## ScFeNiP2 [I-4m2]
r2SCAN results
spectral reflectance R(λ) at 450 nm: 45 %
spectral reflectance R(λ) at 550 nm: 44 %
spectral reflectance R(λ) at 633 nm: 48 %
spectral reflectance R(λ) at 650 nm: 49 %

## Y2PtAg [Fm-3m, #225]
r2SCAN results
spectral reflectance R(λ) at 450 nm: 25 %
spectral reflectance R(λ) at 550 nm: 29 %
spectral reflectance R(λ) at 633 nm: 58 %
spectral reflectance R(λ) at 650 nm: 65 %

## NbCoCuAl [F-43m, #216]
r2SCAN results
spectral reflectance R(λ) at 450 nm: 49 %
spectral reflectance R(λ) at 550 nm: 51 %
spectral reflectance R(λ) at 633 nm: 58 %
spectral reflectance R(λ) at 650 nm: 58 %

## Ca3Pd2Ag [Cmmm, #65]
r2SCAN results
spectral reflectance R(λ) at 450 nm: 52 %
spectral reflectance R(λ) at 550 nm: 70 %
spectral reflectance R(λ) at 633 nm: 79 %
spectral reflectance R(λ) at 650 nm: 79 %